Simulation summary

compound, space group, method, remark, result
cobalt platinum palladium silicide (Co2PtPdSi2), P4mm, vdW-DF-cx, -, volume of the conventional unit cell (Z = 1) 75.04 Å³
potassium osmium beryllium hydride (KOsBeH7), P-1, r²SCAN, -, volume of the conventional unit cell 224.0 Å³; number of atoms in the cell 20
lanthanum zinc palladium oxide (La2ZnPdO6), R-3, GGA-PBEsol, -, volume of the conventional unit cell (hexagonal axes) 364.5 Å³; number of formula units Z 3; volume per atom 12.15 Å³
Mg2Cd2SSe3, P3m1, PET-OMAD-S (machine-learned potential), -, volume of the conventional unit cell (8 atoms) 210.0 Å³
IrAuSn4 intermetallic, P4/mmm, GGA-PBEsol, -, volume of the conventional unit cell (Z = 1) 137.2 Å³; volume per atom 22.86 Å³
Sr7V4Te12O41, P-1, r²SCAN, -, volume of the conventional unit cell (64 atoms) 1021 Å³
SnGe4S2Se3, R3m, r²SCAN, doubtful: it relaxed to a cell whose proportions differ from the given one's by over 8%, volume of the conventional unit cell (hexagonal axes) 711.6 Å³; number of formula units Z 3
WAsO4, P1, r2SCAN+rVV10, -, volume of the conventional unit cell 1097 Å³; number of formula units Z 12; volume per atom 15.24 Å³